Computed values

| crystal | symmetry | method | remark | DOS spin polarization near E_F [%] |
|---|---|---|---|---|
| tetragonal MoRu₄Ge₃ | I4/mmm, tetragonal | DFT (PBEsol) | doubtful | 31.93 |